DFT results

CaAu6Bi2 (P3m1) by r2SCAN → energy of formation -0.28 eV/atom
La₂Rh₂Al (Cmce) by r2SCAN → states at the Fermi level 0.87 per eV per atom
RbTlF2 (Pmc21) by r2SCAN → field gradient Vzz (Rb) -0.77 ×10²¹ V/m², field gradient's asymmetry (Rb) 0.11, quadrupole coupling size (Rb) 2.50 MHz, highest NQR line (Rb) 1.25 MHz, field gradient Vzz (Tl) -11.2 ×10²¹ V/m², field gradient's asymmetry (Tl) 0.04
C₂₆H₁₆F₈P₂ (P1̄) by r2SCAN+rVV10 → calculated least direct gap 3.33 eV
CaFe₂In₉ (P6/mmm) by r2SCAN → energy of formation -0.03 eV/atom
BaPdGeSi2 (I4mm), (100) surface, 8.8 Å film by LDA (remark: doubtful) → density of states within about 0.2 eV of the Fermi level 0.396 states/eV per atom
DyWB₄ (Pbam) by r2SCAN (remark: without LO-TO splitting) → top optical phonon 882 cm-1
LuTiTaO₆ (P2₁/c) by r2SCAN → lattice thermal conductivity along a at 300 K by the Boltzmann equation in r2SCAN 4.31 W/(m K), lattice thermal conductivity along b at 300 K by the Boltzmann equation in r2SCAN 2.94 W/(m K), lattice thermal conductivity along c at 300 K by the Boltzmann equation in r2SCAN 2.58 W/(m K), free path beyond which half of the heat is carried at 300 K by the Boltzmann equation in r2SCAN 26.1 nm, mean lattice thermal conductivity with one isotope of each element at 300 K by the Boltzmann equation in r2SCAN 3.28 W/(m K), share of the heat-carrying phonons' scattering that is by four-phonon collisions at 300 K by the Boltzmann equation in r2SCAN 7.3 %
ZnBeSe₂ (Pmc2₁) by r2SCAN → shear modulus 40.0 GPa, Young's modulus 101 GPa, Poisson ratio 0.26, density 4.86 g/cm³, hydrostatic bulk modulus 71.5 GPa, universal anisotropy index 0.20
Nb₆InAl (Pm3̄) by r2SCAN → mean energy of a set of vacancies 2.11 eV
Ba2CaPd3O6 (Fmmm), O vacancy, site 32p at 0.19 0.12 0.4 by DD-RSH-CAM → transition level above valence band (+1/0) 1.22 eV, transition level below conduction band (+1/0) 2.87 eV, transition level above valence band (0/-1) 2.60 eV, transition level below conduction band (0/-1) 1.50 eV, transition level above valence band (-1/-2) 3.71 eV, transition level below conduction band (-1/-2) 0.39 eV
V4O5F7 (P1) by r2SCAN+U → distance to the next valence band of its spin 0.03 eV
LaYAsSb(112̄0) slab (R3m), film 4.3 angstroms in thickness by r2SCAN → surface ionization energy 4.32 eV
LiVPO4 (Cmcm) by r2SCAN+U → energy above hull 0.0 meV/atom, density 3.59 g/cm³
schreibersite (Fe₂NiP) by r2SCAN → energy of formation -0.32 eV/atom
Ti24W32C39 (R3m) by r2SCAN → volume 11.3 Å³/atom
Rb2Cu3RhF12 (R-3m) by r2SCAN+U → mean Bader charge (Rb) 0.94 e, mean Bader charge (Cu) 1.46 e, mean Bader charge (Rh) 2.00 e, mean Bader charge (F) -0.69 e
SrLa₇Cr₄Ru₄O₂₄ (P1) by r2SCAN → net moment 0.17 μB/atom
K₂AuBi (Cmcm) by r2SCAN+rVV10 → bulk modulus 19 GPa
PtAg5Zn6 (Immm) by r2SCAN → unscreened plasma energy of free electrons 7.60 eV, least unscreened plasma energy over polarisations 6.95 eV, lowest plasmon 11.13 eV, plasmonic quality −ε1/ε2 at 633 nm 4.4, sunlight absorbed by an opaque piece 18 %, daylight through a 10 nm film 56 %
Ti₃Mo₂Cu (P4/mmm), neutral point defect V_{Mo}, relative to the pure elements, supercell of 24 atoms by PET-OMat-S (machine-learned potential) → defect formation energy 1.68 eV
InAl₂P₂As (Imm2) by r2SCAN → volume 22.8 Å³/atom
Ca₄Zn₂N₂AsP (Pm) by PBEsol → energy of formation -0.94 eV/atom
Mg3CdZn4Si6As12S2 (P1) by r2SCANh → net moment 0.00 μB/atom